When Ba2PO3N (Pnma) is calculated with r2SCAN, the conventional cell volume (28 atoms) is 449.1 Å³.

When CuTe2Br (P2_1/c) is calculated with HSE06+D3, the unit cell volume (16 atoms) is 429.3 Å³ and the volume per atom is 26.83 Å³.

We ran r2SCAN on Nb6CrOsRu4 (Immm) and found that its volume of the unit cell is 374.5 Å³ and its number of atoms in the cell is 24.

We ran r²SCAN+U on MnRhIrO6 (P-31c) and found that its unit cell volume is 190.8 Å³ and its number of formula units Z is 2.

We ran PBEsol+D3 on 3R-CaSi2 (R-3m) and found that its unit cell volume (hexagonal axes) is 194.0 Å³ and its number of formula units Z is 3.

When Y2Sc2GaN5 (R3m) is calculated with PBEsol, the unit cell volume (hexagonal axes) is 361.5 Å³ and the number of atoms in the cell is 30.

We ran PET-MAD-S 1.6 (machine-learned potential) on V2NbCN2 (Amm2) and found that its cell volume is 120.3 Å³ and its number of atoms in the cell is 12.

We ran HSE06 on La4CoNi3O10 (P-1) and found that its unit cell volume (18 atoms) is 229.9 Å³.

When Ni3Sn (P6_3/mmc) is calculated with optB88-vdW, the unit cell volume (8 atoms) is 103.7 Å³.

We ran rigid-ion Morse (force field) on titanium orthosilicate (P321) and found that its conventional cell volume (12 atoms) is 226.1 Å³ and its volume per atom is 18.84 Å³.

When Y9Co8Al7 (Pm) is calculated with r2SCAN, the cell volume V (24 atoms) is 456.5 Å³ and the volume per atom is 19.02 Å³.

We ran PET-MAD-S 1.6 (machine-learned potential) on BaAu3Ge (I4mm) and found that its conventional cell volume is 235.0 Å³ and its number of formula units Z is 2.

When Si2GeP4 (P21/m) is calculated with PET-MAD-S 1.6 (machine-learned potential), the unit cell volume (14 atoms) is 311.3 Å³ and the volume per atom is 22.24 Å³.

We ran PBEsol on Lu2TeS (R3m) and found that its unit cell volume (hexagonal axes) is 265.7 Å³ and its number of formula units Z is 3.

We ran PBEsol on ZnTiO3 (Pnma) and found that its volume of the unit cell (20 atoms) is 196.9 Å³ and its volume per atom is 9.843 Å³.

We ran r²SCAN+rVV10 on lithium hydroxychloride (Cmcm) and found that its unit-cell volume (40 atoms) is 455.2 Å³.

When Fe3PtNi12 (P4/mmm) is calculated with HSE06, the volume of the unit cell (Z = 1) is 183.8 Å³.

We ran r2SCAN on Zr2Co3Al (P-3m1) and found that its cell volume V (6 atoms) is 88.80 Å³.

When ThOSe (P4/nmm) is calculated with r²SCAN+rVV10, the volume of the conventional unit cell (Z = 2) is 114.1 Å³.

We ran MACE-MPA-0 (machine-learned potential) on Pt6PbSb (P4/mmm) and found that its conventional cell volume (8 atoms) is 138.9 Å³ and its volume per atom is 17.37 Å³.

When Y2SiH (Cmcm) is calculated with r2SCAN, the cell volume is 317.1 Å³ and the number of atoms in the cell is 16.

When Li4HfCO6 (C2) is calculated with r²SCAN+rVV10, the unit cell volume is 252.9 Å³, the number of formula units Z is 2 and the volume per atom is 10.54 Å³.

We ran PBEsol on PtCu5 (C2/m) and found that its volume of the conventional unit cell (Z = 2) is 145.0 Å³.

When magnesium diiodide (R-3m) is calculated with LDA, the cell volume (hexagonal axes, Z = 6) is 588.6 Å³.